Computed values

We ran DFT-PBE on CaO<sub>6</sub>Sn<sub>2</sub>Sr [P4/mmm, No. 123] and found that its unit cell volume is 136.7 Å³ and its number of formula units Z is 1.

We ran DFT-r2SCAN on HgMg<sub>3</sub>Te<sub>4</sub> [P-43m, No. 215] and found that its unit cell volume is 273.2 Å³, its number of atoms in the cell is 8 and its volume per atom is 34.15 Å³.

When RuPt3Cu2Al6 [I4mm] is calculated with HISS, the conventional cell volume is 327.0 Å³ and the number of atoms in the cell is 24.

We ran DFT-r2SCAN on AgO<sub>2</sub>Rb<sub>3</sub> [C2/c, No. 15] and found that its unit cell volume is 624.2 Å³ and its number of formula units Z is 4.

We ran PET-OMat-S (machine-learned potential) on Ga<sub>3</sub>Hg<sub>2</sub>InSe<sub>8</sub> [C2, No. 5] and found that its unit-cell volume is 789.9 Å³, its number of formula units Z is 2 and its volume per atom is 28.21 Å³.

When MgCu2-type V<sub>2</sub>Zr is calculated with vdW-DF-cx, the volume of the unit cell (Z = 8) is 383.5 Å³.

We ran DFT-PBEsol on CdH<sub>2</sub> [Pbcn, No. 60] and found that its volume of the unit cell (Z = 4) is 135.2 Å³.

When Al<sub>5</sub>Mn<sub>3</sub> [I4/mmm, No. 139] is calculated with DFT-r2SCAN, the cell volume (16 atoms) is 225.4 Å³.

When Ag<sub>2</sub>LiPd<sub>3</sub>Sc<sub>6</sub> [Immm, No. 71] is calculated with SevenNet-0 (machine-learned potential), the unit-cell volume is 458.5 Å³ and the number of formula units Z is 2.

We ran PET-OMat-S (machine-learned potential) on MnMg [Pm-3m] (remark: not the ground state) and found that its unit cell volume is 33.95 Å³ and its number of atoms in the cell is 2.

We ran optB88-vdW on copper(I) arsenide (Cu<sub>3</sub>As) [Pm-3m, No. 221] and found that its volume of the conventional unit cell (4 atoms) is 97.93 Å³ and its volume per atom is 24.48 Å³.

We ran MACE-MPA-0 (machine-learned potential) on titanyl fluoride (TiOF<sub>2</sub>) [P4/mmm, No. 123] and found that its volume of the conventional unit cell (4 atoms) is 58.06 Å³ and its volume per atom is 14.52 Å³.